orthorhombic Fe2MnGd2 (Immm), under 7.5 GPa pressure by GGA-PBEsol -> lowest Γ-point phonon frequency excluding acoustic modes (imaginary reported as negative) 108.7 cm^-1
AlB2-type CaGa2 (P6/mmm) by r²SCAN -> incompressibility 50 GPa
tetragonal ScGdSi (I4/mmm) by r²SCAN -> mean vibrational wavenumber of the Gd sublattice 95 cm^-1, mean vibrational wavenumber of the Sc sublattice 181 cm^-1, mean vibrational wavenumber of the Si sublattice 238 cm^-1
tetragonal K2RbCsOI2 (I4mm) by GGA-PBEsol (remark: doubtful) -> hole effective mass (harmonic mean over directions) 1.816 m_e
corundum-type Ti2O3 (R-3c), In substituting for Ti, 1 in 16 by MS-PBEl (remark: doubtful: it includes the strain energy of another functional's geometry) -> substitutional energy 4.5 eV
monoclinic Ti2Zr3HfN4 (Cm) by GGA-PBEsol -> spectral reflectance at 589 nm 50.48 %, refractive index n (λ = 589 nm) 2.820, extinction coefficient k at 589 nm 2.861, refractive index n (λ = 193 nm) 2.038, extinction coefficient k at 193 nm 1.824
hexagonal Zn2Ni3Ca (P6/mmm) by r²SCAN+DMFT at 600 K with a fixed double counting, paramagnetic -> DMFT spectral gap in the paramagnetic state 0.0 eV, effective mass enhancement from dynamical mean-field theory 1.27, γ per formula unit (DMFT) 8.9 mJ/(mol K²), maximum instantaneous local moment along a single axis (DMFT) 0.90 μ_B, largest long-time local moment (z component, paramagnetic DMFT) 0.05 μ_B
Nb2Cr3C4 (R-3m), (10-17) surface by r²SCAN -> E_vac − EF 4.0 eV
triclinic SnAu2BaSe3S (P1) by mBJ (remark: doubtful) -> electron band mass 0.61 m_e
monoclinic V2Nb2SrO11 (Cm) by r²SCAN -> electron band mass 1.30 m_e
orthorhombic ThAgTlSe3 (Cmcm) by HSE06 -> calculated smallest direct band-gap energy Eg,dir 2.61 eV, calculated Eg^SOC 2.22 eV, calculated lowest direct energy gap with spin–orbit effects 2.53 eV
sillimanite (Al2SiO5), Al interstitial, in the growth regime where the defect forms most readily by r²SCAN with HSE06 band edges (remark: further charges may be stable) -> E_f(q = +3, EF = E_VBM) -6.92 eV, E_f(q = +2, EF = E_VBM) -2.41 eV, E_f(q = +1, EF = E_VBM) 2.45 eV, E_f(q = 0, EF = E_VBM) 7.64 eV
stibioclaudetite (SbAsO3) (P21/c), interstitial H atom by r²SCAN+rVV10 with HSE06 band edges -> E(+1/-1) - E_VBM 3.06 eV, E_CBM - E(+1/-1) 1.44 eV
R-3m Pt3Te4(0001) on P63/mmc V2AlC(0001) by r²SCAN+rVV10 -> work per unit area to separate the interface into two free surfaces 2.57 J m⁻², shortest film–substrate distance 2.53 angstrom, Φ(Pt3Te4) − Φ(V2AlC) -0.170 eV
monoclinic Fe2Zr6Sc (C2/m) by r²SCAN -> PDOS(EF) of scandium 3d orbitals per eV per atom of Sc 0.54, PDOS(EF) of zirconium 4d orbitals per eV per atom of Zr 0.80, PDOS(EF) of iron 3d orbitals per eV per atom of Fe 0.47
γ-dysprosium trihydride, negative charge carriers (e⁻) by r²SCAN+SOC (remark: The undoped crystal's own electrons and holes change the coefficient by 10 μV/K or more up to 10¹⁹ per cm³ at 300 K, up to 10²⁰ at 600 K and up to 10²⁰ at 900 K, and the second set's often at heavier doping and lower temperature too. Those values, of which some even have their sign reversed, hang on the gap, and on giving electrons and holes the same relaxation time. r2SCAN can close a real gap. In the DFT code and without spin-orbit coupling, HSE06 gives these bands a gap of 0.22 eV) -> Seebeck coefficient at 300 K and a carrier concentration of 1e+18 cm⁻³ 4 uV/K, Seebeck coefficient at 300 K and a carrier concentration of 1e+19 cm⁻³ -51 uV/K, Seebeck coefficient at 300 K and a carrier concentration of 1e+20 cm⁻³ -60 uV/K